First-principles data

| Compound | Symmetry | Functional | Remark | Result |
|---|---|---|---|---|
| carbon disulfide | P42/mnm | LDA | - | cell volume V 136.9 Å³; number of atoms in the cell 6; volume per atom 22.82 Å³ |
| TlYbSe2 | P63/mmc | PET-OMat-S (machine-learned potential) | - | cell volume V 229.4 Å³; number of atoms in the cell 8 |
| manganese selenide | P63/mmc | SOGGA | not the ground state | cell volume V (Z = 2) 67.46 Å³ |
| GaAl2P3 | P3m1 | r2SCAN | - | cell volume V 122.5 Å³; number of atoms in the cell 6 |
| La2MnO4 | I4/mmm | r²SCAN+rVV10 | - | cell volume V 194.0 Å³; number of atoms in the cell 14; volume per atom 13.86 Å³ |
| Hf3TiCN3 | Pmm2 | PBEsol | - | cell volume V 89.12 Å³; number of formula units Z 1 |
| Pd2Cm2O7 | Fd-3m | r2SCAN | - | cell volume V (88 atoms) 1105 Å³ |
| Ba2Hf3O8 | C2/m | MACE-MPA-0 (machine-learned potential) | - | cell volume V 434.3 Å³; number of atoms in the cell 26 |
| MnBe4Al | F-43m | r2SCAN | - | cell volume V (24 atoms) 229.4 Å³; volume per atom 9.560 Å³ |
| Li3Ag3Cl5Br | P3m1 | PBEsol | - | cell volume V (12 atoms) 225.4 Å³ |
| Mg3Zr12N16 | R-3m | r2SCAN | - | cell volume V (hexagonal axes, Z = 3) 1159 Å³ |
| Ba3Hf2O6(O2) | C2/m | HSE06 | - | cell volume V 783.1 Å³; number of formula units Z 4; volume per atom 15.06 Å³ |